Simulation summary

We ran r2SCAN on ZrRh3Si2 (No. 12) and found that its orbital-resolved DOS at E_F for Zr 4d (eV⁻¹ per Zr atom) is 0.74, its orbital-resolved DOS at E_F for Rh 4d (eV⁻¹ per Rh atom) is 0.44 and its orbital-resolved DOS at E_F for Si 3p (eV⁻¹ per Si atom) is 0.26.

When CaLa2Al9 (No. 166) is calculated with r2SCAN, the orbital-resolved DOS at E_F for Ca 3d (eV⁻¹ per Ca atom) is 0.24, the orbital-resolved DOS at E_F for La 5d (eV⁻¹ per La atom) is 0.80, the orbital-resolved DOS at E_F for La 4f (eV⁻¹ per La atom) is 0.14 and the orbital-resolved DOS at E_F for Al 3p (eV⁻¹ per Al atom) is 0.29.

We ran r2SCAN+rVV10 on Sr5Au2N2 (No. 12) and found that its orbital-resolved DOS at E_F for Sr 4d (eV⁻¹ per Sr atom) is 0.23, its orbital-resolved DOS at E_F for Au 5d (eV⁻¹ per Au atom) is 0.020 and its orbital-resolved DOS at E_F for N 2p (eV⁻¹ per N atom) is 0.29.

We ran r2SCAN on Sc6CoRu (No. 139) and found that its orbital-resolved DOS at E_F for Sc 3d (eV⁻¹ per Sc atom) is 0.59, its orbital-resolved DOS at E_F for Co 3d (eV⁻¹ per Co atom) is 0.15 and its orbital-resolved DOS at E_F for Ru 4d (eV⁻¹ per Ru atom) is 0.17.

When Sc2SiSb (No. 63) is calculated with r2SCAN, the orbital-resolved DOS at E_F for Sc 3d (eV⁻¹ per Sc atom) is 0.44, the orbital-resolved DOS at E_F for Si 3p (eV⁻¹ per Si atom) is 0.16, the orbital-resolved DOS at E_F for Sb 5s (eV⁻¹ per Sb atom) is 0.001 and the orbital-resolved DOS at E_F for Sb 5p (eV⁻¹ per Sb atom) is 0.097.

We ran r2SCAN on Ti2NiPdAu2Al2 (No. 115) and found that its orbital-resolved DOS at E_F for Ti 3d (eV⁻¹ per Ti atom) is 1.22, its orbital-resolved DOS at E_F for Ni 3d (eV⁻¹ per Ni atom) is 0.60, its orbital-resolved DOS at E_F for Pd 4d (eV⁻¹ per Pd atom) is 0.27, its orbital-resolved DOS at E_F for Au 5d (eV⁻¹ per Au atom) is 0.15 and its orbital-resolved DOS at E_F for Al 3p (eV⁻¹ per Al atom) is 0.30.

We ran r2SCAN on LaNi2Sb2 (No. 12) and found that its orbital-resolved DOS at E_F for La 5d (eV⁻¹ per La atom) is 0.46, its orbital-resolved DOS at E_F for La 4f (eV⁻¹ per La atom) is 0.11, its orbital-resolved DOS at E_F for Ni 3d (eV⁻¹ per Ni atom) is 0.49, its orbital-resolved DOS at E_F for Sb 5s (eV⁻¹ per Sb atom) is 0.025 and its orbital-resolved DOS at E_F for Sb 5p (eV⁻¹ per Sb atom) is 0.25.

When Y4CoPd3 (No. 25) is calculated with r2SCAN, the orbital-resolved DOS at E_F for Y 4d (eV⁻¹ per Y atom) is 0.77, the orbital-resolved DOS at E_F for Pd 4d (eV⁻¹ per Pd atom) is 0.11 and the orbital-resolved DOS at E_F for Co 3d (eV⁻¹ per Co atom) is 0.55.

When UPH (No. 187) is calculated with r2SCAN, the orbital-resolved DOS at E_F for U 6d (eV⁻¹ per U atom) is 0.025, the orbital-resolved DOS at E_F for U 5f (eV⁻¹ per U atom) is 0.14, the orbital-resolved DOS at E_F for P 3p (eV⁻¹ per P atom) is 0.007 and the orbital-resolved DOS at E_F for H 1s (eV⁻¹ per H atom) is 0.002.

We ran r2SCAN on CoNi2InC (No. 123) and found that its orbital-resolved DOS at E_F for Co 3d (eV⁻¹ per Co atom) is 0.78, its orbital-resolved DOS at E_F for Ni 3d (eV⁻¹ per Ni atom) is 0.41, its orbital-resolved DOS at E_F for In 5s (eV⁻¹ per In atom) is 0.045, its orbital-resolved DOS at E_F for In 5p (eV⁻¹ per In atom) is 0.14 and its orbital-resolved DOS at E_F for C 2p (eV⁻¹ per C atom) is 0.29.

When Ba3Pd2Ag4 (No. 12) is calculated with r2SCAN, the orbital-resolved DOS at E_F for Ba 5d (eV⁻¹ per Ba atom) is 0.45, the orbital-resolved DOS at E_F for Pd 4d (eV⁻¹ per Pd atom) is 0.14 and the orbital-resolved DOS at E_F for Ag 4d (eV⁻¹ per Ag atom) is 0.031.

We ran r2SCAN on Os2Al3 (I4/mmm) and found that its orbital-resolved DOS at E_F for Os 5d (eV⁻¹ per Os atom) is 0.44 and its orbital-resolved DOS at E_F for Al 3p (eV⁻¹ per Al atom) is 0.15.

When Nb2Fe3Si (No. 194) is calculated with r2SCAN, the orbital-resolved DOS at E_F for Nb 4d (eV⁻¹ per Nb atom) is 1.27, the orbital-resolved DOS at E_F for Fe 3d (eV⁻¹ per Fe atom) is 0.81 and the orbital-resolved DOS at E_F for Si 3p (eV⁻¹ per Si atom) is 0.17.

When Fe2CoIr5 (No. 139) is calculated with r2SCAN, the orbital-resolved DOS at E_F for Fe 3d (eV⁻¹ per Fe atom) is 0.57, the orbital-resolved DOS at E_F for Co 3d (eV⁻¹ per Co atom) is 0.74 and the orbital-resolved DOS at E_F for Ir 5d (eV⁻¹ per Ir atom) is 0.95.

When Zr2GaC (No. 160) is calculated with r2SCAN, the orbital-resolved DOS at E_F for Zr 4d (eV⁻¹ per Zr atom) is 0.41, the orbital-resolved DOS at E_F for Ga 4s (eV⁻¹ per Ga atom) is 0.028, the orbital-resolved DOS at E_F for Ga 4p (eV⁻¹ per Ga atom) is 0.20 and the orbital-resolved DOS at E_F for C 2p (eV⁻¹ per C atom) is 0.041.

We ran r2SCAN on Mg8In3Sn2 (No. 65) and found that its orbital-resolved DOS at E_F for In 5s (eV⁻¹ per In atom) is 0.11, its orbital-resolved DOS at E_F for In 5p (eV⁻¹ per In atom) is 0.55, its orbital-resolved DOS at E_F for Sn 5s (eV⁻¹ per Sn atom) is 0.020 and its orbital-resolved DOS at E_F for Sn 5p (eV⁻¹ per Sn atom) is 0.27.